Computed values

Q: What does r2SCAN+SOC give for hole-type charge carriers in cubic potassium magnesium hydride (KMgH3) [Pm-3m, #221]?
A: The highest power factor over relaxation time (300 K) is 13 ×10¹⁰ W/(m K² s), the highest power factor over relaxation time (600 K) is 38 ×10¹⁰ W/(m K² s) and the highest power factor over relaxation time (900 K) is 68 ×10¹⁰ W/(m K² s).